formula  symmetry  theory  unit cell volume [Å³]  number of formula units Z
Hf3Ti3N4O6  Cm, No. 8  DFT-r2SCAN  404.7  2